First-principles data

- NaInSe2 in R-3m: RPBE unit cell volume (hexagonal axes, 12 atoms) 311.6 Å³
- NaBa2SbO in P4/mmm, #123: MS1 unit cell volume 143.7 Å³, number of formula units Z 1, volume per atom 28.74 Å³
- Tl2ZnGeTe4 in I-42m: r2SCAN+rVV10 unit cell volume 486.9 Å³, number of atoms in the cell 16
- Zn3InFeO6 in R3m, #160: PET-OMat-S (machine-learned potential) unit cell volume (hexagonal axes, Z = 3) 410.6 Å³
- WNiB2 in Pnma, #62: DFT (r2SCAN) unit cell volume 145.8 Å³, number of atoms in the cell 16
- CaLaAgIn in F-43m, #216: DFT (r2SCAN) unit cell volume (Z = 4) 452.6 Å³
- FrAtBrCl in R3m: DFT (r2SCAN) unit cell volume (hexagonal axes) 493.8 Å³, number of atoms in the cell 12, volume per atom 41.15 Å³
- NaZnCdAlSe3S in P1, #1: DFT-LDA unit cell volume 191.2 Å³, number of atoms in the cell 8
- NbRhNi2 in P4/mmm: SevenNet-l3i5 (machine-learned potential) unit cell volume (Z = 1) 53.84 Å³
- MnNi3F8 in P2/m: DFT (PBEsol) unit cell volume (Z = 1) 135.5 Å³
- CsCl-type TlI: DFT (r2SCAN) unit cell volume (2 atoms) 76.35 Å³
- K6PbGeSe6 in Cm, #8: DFT (r2SCAN) unit cell volume (28 atoms) 940.4 Å³
- Al3In in Pm-3m, #221: DFT (PBE) unit cell volume 76.88 Å³, number of formula units Z 1
- V2AgO6 in P-1, #2: DFT (PBEsol) unit cell volume 119.4 Å³, number of formula units Z 1
- ScZrTaV in Pmm2, #25: DFT (PBE) unit cell volume 76.90 Å³, number of formula units Z 1
- BeHg2Te3 in Cmc21: DFT (PBEsol) unit cell volume 707.9 Å³, number of atoms in the cell 24, volume per atom 29.50 Å³
- Ag3Cu5 in Cmmm: GAM unit cell volume (16 atoms) 242.5 Å³
- Hf3NbO8 in Amm2, #38: DFT (PBEsol) unit cell volume (Z = 2) 256.3 Å³
- Ir2PdZn6 in P-31m, #162: DFT (r2SCAN) unit cell volume 123.0 Å³, number of atoms in the cell 9
- Cu4PtO5 in P42/m: r2SCAN+U+rVV10 unit cell volume (Z = 2) 222.6 Å³
- NaTlCdS2 in C2/m, #12: DFT (r2SCAN) unit cell volume 521.8 Å³, number of formula units Z 4
- In2GaAl3N3As3 in Cm, #8: DFT (r2SCAN) unit cell volume (Z = 2) 431.7 Å³
- ZrSn3S8 in R-3m: PET-OMat-S (machine-learned potential) unit cell volume (hexagonal axes) 876.5 Å³, number of formula units Z 3, volume per atom 24.35 Å³
- Ca2NiIrSn2 in Ibam: DFT (r2SCAN) unit cell volume (24 atoms) 547.7 Å³, volume per atom 22.82 Å³